r2SCAN predicts that Ba4Au9Al13 (space group P-6m2, no. 187) has a calculated band gap of 0.0 eV.
HSE06 predicts that BiNb6S8 (space group P-3) has a calculated band gap of 0.0 eV.
r2SCAN predicts that LaY2ScP4 (space group Imma, no. 74) (biaxial ε∥ = -2.25%, (001) plane) has a calculated band gap of 0.0 eV.
PBEsol predicts that paramontroseite vanadium dioxide (space group Pnma, no. 62) (biaxial ε∥ = +2%, (001) plane) has a calculated band gap of 0.0 eV. In experiments on unstrained VO2 (monoclinic), the band gap is 0.7 eV (semiconducting phase below 67 C).
LDA gives Ti2IrSi3 (space group P4/mmm, no. 123) (cell parameters taken from Ru2IrSi3) a calculated band gap of 0.0 eV.
r2SCAN predicts that Ta3Ru (space group Cmcm, no. 63) has a calculated band gap of 0.0 eV.
HSE06 predicts that KFe2I8 (space group C2/m) has a calculated band gap of 1.3 eV.
r²SCAN+U gives dwornikite (NiSO4·H2O) a calculated band gap of 4.3 eV.
HSE12s predicts that SrBi2ZrO6 (space group R3, no. 146) (P = 2 GPa) has a calculated band gap of 4.3 eV.
r²SCAN+U+rVV10 gives PbCuMn2Cl8 (space group Cmmm, no. 65) a calculated band gap of 0.5 eV.
HSE06 predicts that WAu3 (space group Pmmm, no. 47) (cell parameters taken from WPt3) has a calculated band gap of 0.0 eV.
HSE06 predicts that RbV4S8 (space group C2/m, no. 12) has a calculated band gap of 0.4 eV.